Computed values

r2SCAN+rVV10 predicts that CsCd2Cl5 [Cmcm, No. 63] has a magnetic moment of 0.00 μB per formula unit.

DFT (r2SCAN) gives NaLiAg2I4 [P2/m, No. 10] a magnetic moment of 0.00 μB per formula unit.

r2SCAN+U gives La2CuCoO6 [R-3, No. 148] a magnetic moment of 2.0 μB per formula unit.

DFT-PBEsol gives D023 hafnium trialuminide a magnetic moment of 0.00 μB per formula unit.

DFT (r2SCAN) predicts that hydrogen fluoride [Cmc21, No. 36] has a magnetic moment of 0.00 μB per formula unit.

DFT (r2SCAN) predicts that Gd2Mn2Ni5Cu3 [Cmcm] has a magnetic moment of 6.01 μB per formula unit.

DFT (r2SCAN) gives silicon phosphide [P-3m1, No. 164] a magnetic moment of 0.00 μB per formula unit.

DFT-PBEsol gives YVGe [P4/nmm] a magnetic moment of 0.52 μB per formula unit.